Simulation summary

Formula & Symmetry & Method & Saturation current density [A/cm²] \\
\hline
KCeAuS$_{3}$ & Cmcm, orthorhombic & a photodiode's simulation (drift-diffusion, with HSE06's gap and AMSET on r2SCAN's bands) & 18.7 \\